Calculated properties

| compound | symmetry | system | theory | result |
|---|---|---|---|---|
| trigonal hafnium tungsten nitride (HfWN) | No. 156 | - | r²SCAN | single-crystal elastic constant C13 191.0 GPa; single-crystal elastic constant C33 468.6 GPa; single-crystal elastic constant C44 127.8 GPa; direction-averaged Drude plasma frequency 5.143 eV; Drude plasma frequency for light polarized in the basal plane 4.930 eV; intraband plasma energy for polarisation parallel to the c axis 5.544 eV |
| rhombohedral HfGeN2 | No. 160 | - | PBEsol | single-crystal elastic constant C13 146.3 GPa; single-crystal elastic constant C33 221.9 GPa; single-crystal elastic constant C44 87.84 GPa; Voigt-Reuss-Hill Poisson ratio ν_VRH 0.367; aggregate compressional wave velocity V_P 5.069 km/s; polycrystalline shear wave velocity 2.320 km/s |
| AlB2-type NbB2 | P6/mmm | at 6 GPa | PBEsol | single-crystal elastic constant C13 215.4 GPa; single-crystal elastic constant C33 497.6 GPa; single-crystal elastic constant C44 257.4 GPa; Voigt-Reuss-Hill Poisson ratio ν_VRH 0.212; aggregate compressional wave velocity V_P 9.471 km/s; polycrystalline shear wave velocity 5.725 km/s |
| trigonal NbTa2 intermetallic | No. 164 | - | PBEsol | single-crystal elastic constant C13 158.7 GPa; single-crystal elastic constant C33 285.2 GPa; single-crystal elastic constant C44 63.79 GPa; direction-averaged Drude plasma frequency 7.174 eV; Drude plasma frequency for light polarized in the basal plane 7.081 eV; intraband plasma energy for polarisation parallel to the c axis 7.357 eV |